First-principles data

Q: What does WC give for Ba2MgCdZn2Se6 (No. 12)?
A: The theoretical minimum direct band gap is 1.849 eV.

Task: estimate the DFT-r2SCAN result for Mg8Ga2Sn intermetallic (No. 12).
Answer: bare plasma frequency ωpl 5.20 eV, RMS Fermi velocity 9.07 ×10⁵ m/s, ρ0 × λ 17.2 ×10⁻¹⁶ Ω m², lowest free-carrier plasma energy 5.03 eV, maximum plasma energy ħω_p 5.41 eV and resistivity–mean free path product along the best axis 16.0 ×10⁻¹⁶ Ω m²

Q: What does DFT-HSE06 give for Pb2CdSnTe4 (lead cadmium tin telluride) (No. 160)?
A: The theoretical minimum direct band gap is 0.875 eV.

Q: What does DFT-HSE06 give for NaVSe2 (sodium vanadium selenide) (No. 166)?
A: The theoretical minimum direct energy gap is 0.86 eV.

Q: What does DFT-HSE06 give for a C_i center in 4H-silicon carbide (No. 186)?
A: The spin magnetic moment in the +2 charge state is 0 μB, the spin magnetic moment in the +1 charge state is 1 μB, the spin magnetic moment in the -1 charge state is 1 μB and the spin magnetic moment in the -2 charge state is 0 μB.

Q: What does DSH give for a La_Ca center in Ca2TeF2 (No. 139) (substitution level 1/10)?
A: The theoretical largest energy gap near the Fermi level is 1.751 eV, the theoretical HOMO-LUMO energy gap ΔEHL is 1.418 eV, the total magnetization of the cell is 1 μB and the largest local spin magnetic moment μ_spin is 0.212 μB.

Q: What does DFT-PBEsol give for Ga2AlN3 (gallium aluminum nitride) (No. 156) (+3% uniaxial deformation along [0001])?
A: The lowest Γ-point phonon frequency excluding acoustic modes (imaginary reported as negative) is 120.8 cm^-1, the directionally averaged lattice thermal conductivity κL at room temperature is 112.8 W/(m K), the κ_lat ⊥ c at room temperature is 127.9 W/(m K), the κph ∥ c at room temperature is 82.60 W/(m K) and the orientation-averaged phonon thermal conductivity at room temperature for isotopically pure material is 123.6 W/(m K).

Task: estimate the DFT-r2SCAN result for Tm2Os3Ga10 intermetallic (No. 127).
Answer: Tm-5d N(EF) per eV per Tm atom 0.14, Os-5d N(EF) per eV per Os atom 0.39, Ga-4s N(EF) per eV per Ga atom 0.016 and Ga-4p N(EF) per eV per Ga atom 0.10

Task: estimate the r²SCAN+rVV10 with HSE06 band edges result for cubic AlAs(100)/tetragonal Cu2ZnSnSe4(100).
Answer: valence band offset (AlAs relative to Cu2ZnSnSe4) -0.537 eV and conduction band offset (AlAs relative to Cu2ZnSnSe4) 0.680 eV

Q: What does DFT-r2SCAN give for Bi3Zn2Ta3O14 (bismuth zinc tantalum oxide) (No. 166) (remark: has imaginary modes; without LO-TO splitting)?
A: The maximum zone-center phonon frequency (no LO-TO splitting) is 891 cm^-1.

Q: What does DFT-r2SCAN give for TiAu2Zn6 (C2/m)?
A: The N(EF) with SOC is 0.31 per eV per atom.

Q: What does DFT-PBEsol give for In8SiGe3O4 (No. 5)?
A: The alloy formation enthalpy from the I-42d parent compounds In2GeO and In2SiO is 0.470 meV per atom.

Measurements on SnO (P4/nmm) find a formation enthalpy of -285.8 kJ/mol (romarchite).
Task: estimate the DFT (LDA) result for alpha-tin monoxide (remark: doubtful: it includes the strain energy of another functional's geometry).
Answer: heat of formation -1.54 eV atom⁻¹

Q: What does DFT-r2SCAN give for Ca3NiZn3 intermetallic (No. 12)?
A: The volume per atom is 22.9 Å^3/atom.

Task: estimate the DFT-r2SCAN result for U2Re2C3 (uranium rhenium carbide) (No. 12).
Answer: Vzz at the Re nucleus 22.5 ×10²¹ V/m², (Vxx − Vyy)/Vzz at the Re site 0.83, Re NQCC (absolute value) 1056 MHz and highest pure quadrupole resonance frequency of rhenium 287 MHz

Task: estimate the DFT-r2SCAN result for PtNi3 (P63/mmc).
Answer: lattice parameter along the a axis 5.147 Å, unit cell dimension c 4.168 Å, ρ 12.89 g/cc, average nearest-neighbor distance 2.531 Å and average distance d_avg from Pt to the 12 nearest atoms 2.576 Å

Q: What does DFT-r2SCAN give for the Ti5C4N(10-110) surface (No. 166) (Ti5C4N termination above Ti5C4N)?
A: The out-of-plane displacement of outer carbon atoms (positive away from the slab centre) is 0.03 Å and the out-of-plane displacement of outer nitrogen atoms (positive away from the slab centre) is -0.06 Å.

Q: What does r²SCAN+SOC give for Sb2S6O21 (No. 2)?
A: The spin-splitting energy ΔE (VB) is 0.00 meV, the k-linear spin-splitting coefficient of the valence band is 0.00 eV Å, the CB spin splitting is 0.00 meV and the CB spin-splitting coefficient α is 0.00 eV Å.

Q: What does DFT-r2SCAN give for NpHfN2Te (No. 11)?
A: The mean atoms-in-molecules (AIM) basin volume for Np is 19.0 Å³, the mean atoms-in-molecules (AIM) basin volume for Hf is 12.6 Å³, the mean atoms-in-molecules (AIM) basin volume for N is 13.4 Å³ and the mean atoms-in-molecules (AIM) basin volume for Te is 39.3 Å³.

Q: What does DFT-r2SCAN give for Sc5Ru6Sb (scandium ruthenium antimonide) (No. 71)?
A: The volume per atom is 16.2 Å^3/atom.

Task: estimate the DSH result for Mg2Cu4SiGeS6Se2 (Cm) (at 5 GPa).
Answer: theoretical E_gap 2.80 eV

Task: estimate the r²SCAN+rVV10 result for gamma-NaAsSe2.
Answer: effective mass of holes at 19° to the c-axis 1.7 m_e, hole mass along the b-axis 3.0 m_e and hole effective mass at 19° from the normal to the bc plane 3.7 m_e

Q: What does DFT-r2SCAN give for EuOs4B4 (P42/n)?
A: The electron occupation of the 2p subshell per boron atom is 2.5 and the occupied B 2p band center relative to the Fermi level is -4.72 eV.

Task: estimate the DFT-HSE06 result for Rb2PdS2 (rubidium palladium sulfide) (No. 71) (+0.5% uniaxial deformation along [100]).
Answer: theoretical E_gap 2.25 eV